r2SCAN run on Tl3BiF6 in C2/m, #12 finished: m_e* (DOS) = 1.3 m₀, electron effective density of states (Nc) at 300 K = 3.6e+19 cm^-3, splitting between the lowest and second-lowest conduction bands = 0.46 eV, hole effective mass = 0.77 m₀, density of states effective mass of holes = 0.76 m₀, 300 K effective density of valence-band states N_V = 1.7e+19 cm^-3
r2SCAN+rVV10 run on KCmSiSe4 in P21, #4 finished: m_e* (DOS) = 8.9 m₀, electron effective density of states (Nc) at 300 K = 6.7e+20 cm^-3, spacing of the two lowest conduction bands in the spin channel of the CBM = 0.00 eV, hole effective mass = 1.6 m₀, density of states effective mass of holes = 4.4 m₀, 300 K effective density of valence-band states N_V = 2.3e+20 cm^-3
r2SCAN+U run on NaYMnWO6 in P21 finished: m_e* (DOS) = 9.2 m₀, electron effective density of states (Nc) at 300 K = 7e+20 cm^-3, spacing of the two lowest conduction bands in the spin channel of the CBM = 0.00 eV, hole effective mass = 13 m₀, density of states effective mass of holes = 11 m₀, 300 K effective density of valence-band states N_V = 9.3e+20 cm^-3
r2SCAN run on Rb2Mg5P4 in Cmcm, #63 finished: m_e* (DOS) = 0.24 m₀, electron effective density of states (Nc) at 300 K = 3e+18 cm^-3, splitting between the lowest and second-lowest conduction bands = 0.29 eV, hole effective mass = 0.86 m₀, density of states effective mass of holes = 3.2 m₀, 300 K effective density of valence-band states N_V = 1.5e+20 cm^-3
r2SCAN+rVV10 run on C26H22Cu3N8O10 in P-1 finished: m_e* (DOS) = 13 m₀, electron effective density of states (Nc) at 300 K = 1.2e+21 cm^-3, spacing of the two lowest conduction bands in the spin channel of the CBM = 0.25 eV, energy of the opposite-spin conduction band minimum above the CBM = 0.26 eV, hole effective mass = 3.1 m₀, density of states effective mass of holes = 5.6 m₀
r2SCAN+rVV10 run on Li3IBr2 in Cc, #9 finished: m_e* (DOS) = 0.39 m₀, electron effective density of states (Nc) at 300 K = 6.1e+18 cm^-3, splitting between the lowest and second-lowest conduction bands = 1.39 eV, hole effective mass = 3.0 m₀, density of states effective mass of holes = 6.5 m₀, 300 K effective density of valence-band states N_V = 4.2e+20 cm^-3
r2SCAN+U+rVV10 run on RbK2TiBr6 in P1, #1 finished: m_e* (DOS) = 9.3 m₀, electron effective density of states (Nc) at 300 K = 7.1e+20 cm^-3, spacing of the two lowest conduction bands in the spin channel of the CBM = 0.04 eV, energy of the opposite-spin conduction band minimum above the CBM = 0.67 eV, hole effective mass = 16 m₀, density of states effective mass of holes = 8.4 m₀
r2SCAN+rVV10 run on Sr5SiSb2 in Pnma finished: m_e* (DOS) = 0.92 m₀, electron effective density of states (Nc) at 300 K = 2.2e+19 cm^-3, splitting between the lowest and second-lowest conduction bands = 0.03 eV, hole effective mass = 1.5 m₀, density of states effective mass of holes = 2.3 m₀, 300 K effective density of valence-band states N_V = 8.8e+19 cm^-3
r2SCAN+U run on Mn3Ti3Te2O16 in Cm, #8 finished: m_e* (DOS) = 8.3 m₀, electron effective density of states (Nc) at 300 K = 6e+20 cm^-3, spacing of the two lowest conduction bands in the spin channel of the CBM = 0.66 eV, energy of the opposite-spin conduction band minimum above the CBM = 0.01 eV, hole effective mass = 5.7 m₀, density of states effective mass of holes = 5.7 m₀
r2SCAN run on potassium hydrogen disilicate in C2/m, #12 finished: m_e* (DOS) = 0.53 m₀, electron effective density of states (Nc) at 300 K = 9.8e+18 cm^-3, splitting between the lowest and second-lowest conduction bands = 2.07 eV, hole effective mass = 18 m₀, density of states effective mass of holes = 19 m₀, 300 K effective density of valence-band states N_V = 2.1e+21 cm^-3
r2SCAN+U run on Ag2MnF6 in P-3, #147 finished: m_e* (DOS) = 2.4 m₀, electron effective density of states (Nc) at 300 K = 9.1e+19 cm^-3, spacing of the two lowest conduction bands in the spin channel of the CBM = 0.15 eV, energy of the opposite-spin conduction band minimum above the CBM = 1.21 eV, hole effective mass = 12 m₀, density of states effective mass of holes = 11 m₀
r2SCAN+rVV10 run on C15H13FN2O3 in P-1, #2 finished: m_e* (DOS) = 9.6 m₀, electron effective density of states (Nc) at 300 K = 7.5e+20 cm^-3, splitting between the lowest and second-lowest conduction bands = 0.05 eV, hole effective mass = 34 m₀, density of states effective mass of holes = 11 m₀, 300 K effective density of valence-band states N_V = 9.4e+20 cm^-3